## PdCoSn₂Sb₄ in C2/m
PBE results
cell volume: 811.2 Å³
number of atoms in the cell: 32

## K₂SiO₃ in P2₁/c
HSE06+D3 results
cell volume (Z = 12): 1157 Å³

## hexagonal MgB₂
SCAN+rVV10 results
cell volume: 28.33 Å³
number of atoms in the cell: 3

## zinc-blende MgSe
PET-OMAD-S (machine-learned potential) results
cell volume (8 atoms): 209.2 Å³

## NiCu₃ in Pm3̄m
EAM (force field) results
cell volume (4 atoms): 46.44 Å³
volume per atom: 11.61 Å³

## Zn3WN4 in Pmn21
HSEsol results
cell volume: 191.5 Å³
number of formula units Z: 2
volume per atom: 11.97 Å³

## Sc₂Te in I4/mmm
rMS-RPBEl results
cell volume (Z = 4): 277.3 Å³

## ZnGa₂PbN₄ in Pmm2
LDA results
cell volume: 100.2 Å³
number of formula units Z: 1
volume per atom: 12.53 Å³

## Sr₂Cu₃O₄Br₂ in I4/mmm
PBE results
cell volume: 420.9 Å³
number of formula units Z: 2
volume per atom: 19.13 Å³

## Zr₂Fe₂Cu in C2/c
PBEsol results
cell volume: 300.6 Å³
number of atoms in the cell: 20

## TiAl₂Ge in I4/mmm
r2SCAN results
cell volume: 123.9 Å³
number of atoms in the cell: 8
volume per atom: 15.49 Å³

## FeCoPt₄Ni₃ in Cm
EAM (force field) results
cell volume: 224.0 Å³
number of formula units Z: 2

## Mg₂NiAg in P4/mmm
PBEsol results
cell volume (4 atoms): 62.71 Å³

## vacancy-ordered double perovskite Rb2WCl6 in Fm-3m
r2SCAN results
cell volume (Z = 4): 986.0 Å³

## D022 HfAl3 in I4/mmm
LAK results
cell volume (Z = 2): 138.2 Å³

## CsAuO₂ in Cmcm
r2SCAN results
cell volume (Z = 4): 394.8 Å³

## TiTa₃Co₂ in Fmm2
r2SCAN results
cell volume (24 atoms): 361.9 Å³

## GeP₂ in Pa3̄
r²SCAN-L results
cell volume (Z = 4): 213.1 Å³

## Cd₃HgS₂Te₂ in P3m1
PBEsol results
cell volume: 235.5 Å³
number of formula units Z: 1

## Bi₄CuCoO₈ in P4/n
r²SCAN+U results
cell volume (28 atoms): 429.2 Å³

## FeTe in P6₃/mmc
PET-OMat-S (machine-learned potential) results
cell volume: 164.4 Å³
number of atoms in the cell: 8

## AuPt₂Zn in I4̄m2
LDA results
cell volume (8 atoms): 118.9 Å³

## HfTiGe2Si2 in F222
PBEsol results
cell volume: 376.5 Å³
number of atoms in the cell: 24
volume per atom: 15.69 Å³

## InAlSSe in Pm
PBE+D3(BJ) results
cell volume (16 atoms): 403.5 Å³
volume per atom: 25.22 Å³